formula, space group, theory, result
C18H18Cl2N2, No. 14, r2SCAN+rVV10, number of electrons in occupied 2p states per C atom 2.8; occupied C 2p band center relative to the valence band maximum -4.85 eV; number of electrons in occupied 1s states per H atom 0.7; occupied H 1s band center relative to the valence band maximum -5.15 eV; number of electrons in occupied 2p states per N atom 3.5; occupied N 2p band center relative to the valence band maximum -3.61 eV
La2O3-type U2N3, -, r2SCAN meta-GGA, number of electrons in occupied 6d states per U atom 1.7; U 6d-band center vs. EF (occupied states) -4.16 eV; number of electrons in occupied 5f states per U atom 2.7; U 5f-band center vs. EF (occupied states) -1.57 eV; number of electrons in occupied 2p states per N atom 3.7; N 2p-band center vs. EF (occupied states) -3.61 eV